Task: estimate the DFT (r2SCAN) result for Ba3SrPa2O9 (P-3m1, no. 164).
Answer: magnetic moment 0.00 μB/formula unit

Task: estimate the DFT (r2SCAN) result for Ca2Si2AsP3 (C2).
Answer: net magnetisation per formula unit 0.00 μB